Simulation summary

Calculations on A-site-ordered spinel CuInCr4S8 with r2SCAN + spin-orbit coupling yield a m_orb(Cu) for M ∥ c of 0.002 μB and an orbital moment of Cu for a-axis magnetisation of 0.002 μB.

Calculations on CeCrOS2 in C2/m, monoclinic with r2SCAN meta-GGA yield a net magnetization of 0.8 μB/atom.

With r2SCAN meta-GGA, we obtain for YPd5Ga in P4/mmm, tetragonal an EFG tensor eigenvalue V_zz for Y of -1.06 ×10²¹ V/m², an asymmetry parameter η of the Y EFG tensor of 0.00, an EFG tensor eigenvalue V_zz for Ga of -1.25 ×10²¹ V/m², an asymmetry parameter η of the Ga EFG tensor of 0.00, a magnitude of the Ga quadrupole coupling constant of 5.17 MHz and a frequency of the uppermost Ga NQR line of 2.59 MHz.

Calculations on Eu2OI2 in Ibam, orthorhombic with r2SCAN+rVV10 yield an average Eu Bader charge of 1.50 e, an average O Bader charge of -1.42 e and an average I Bader charge of -0.79 e.

Calculations on MgMnTeSe in Pmm2, orthorhombic with PET-OMat-S+D3(BJ) (machine-learned potential) yield a V/N of 28 A^3/atom.

Calculations on Tl2Mn3Cl8 in C2/m, monoclinic with r2SCAN+U+rVV10 yield a m_h at 8° to the (001) plane normal of 3.3 m0, a hole mass 8° off the a-axis of 5.5 m0 and a b-axis hole effective mass of 12 m0.

With r2SCAN meta-GGA, we obtain for ordered Hg0.5Zn0.5O in Pna2_1, orthorhombic a VB1–VB2 splitting of 0.00 eV.

With PBEsol0+SOC, we obtain for CsBiSTe in R3m, rhombohedral a minimum optical phonon frequency ω_min at the Γ point (imaginary modes negative) of 22.01 1/cm.